{"compound": "LaSbTe", "space_group": "P4/nmm", "system": "neutral Te vacancy", "method": "r2SCAN+rVV10", "total magnetic moment change ΔM upon vacancy formation [μ_B]": 0.00}
{"compound": "Hf3GaN", "space_group": "No. 63", "system": "neutral N monovacancy", "method": "r2SCAN", "total magnetic moment change ΔM upon vacancy formation [μ_B]": 0.00}
{"compound": "Li4ScHf2N5", "space_group": "P21/c", "system": "neutral N vacancy", "method": "r2SCAN", "total magnetic moment change ΔM upon vacancy formation [μ_B]": 0.00}
{"compound": "Cs2HgTe", "space_group": "Fm-3m", "system": "neutral Te vacancy", "method": "r2SCANh", "total magnetic moment change ΔM upon vacancy formation [μ_B]": 0.00}
{"compound": "BaPdS2", "space_group": "No. 63", "system": "neutral S monovacancy", "method": "r2SCAN+rVV10", "total magnetic moment change ΔM upon vacancy formation [μ_B]": 0.00}
{"compound": "NaTl5Ag4S10", "space_group": "I-4", "system": "neutral Ag vacancy", "method": "r2SCAN+rVV10", "total magnetic moment change ΔM upon vacancy formation [μ_B]": 0.00}
{"compound": "NASICON-type NaTi2(AsO4)3", "system": "neutral O monovacancy", "method": "r2SCAN", "total magnetic moment change ΔM upon vacancy formation [μ_B]": 0.00}
{"compound": "Li4BeO3", "space_group": "No. 2", "system": "neutral Be monovacancy", "method": "r2SCAN", "total magnetic moment change ΔM upon vacancy formation [μ_B]": 2}
{"compound": "Sr3Sn2O7", "space_group": "No. 63", "system": "neutral O monovacancy", "method": "r2SCAN", "total magnetic moment change ΔM upon vacancy formation [μ_B]": 0.00}
{"compound": "ordered Ga0.5Al1.5O3", "space_group": "No. 146", "system": "neutral Ga monovacancy", "method": "r2SCAN", "total magnetic moment change ΔM upon vacancy formation [μ_B]": 3}
{"compound": "Al2GeS", "space_group": "No. 122", "system": "neutral S monovacancy", "method": "r2SCAN", "total magnetic moment change ΔM upon vacancy formation [μ_B]": 0.00}
{"compound": "AlSiTe", "space_group": "No. 166", "system": "neutral Te monovacancy", "method": "r2SCAN+rVV10", "total magnetic moment change ΔM upon vacancy formation [μ_B]": 0.00}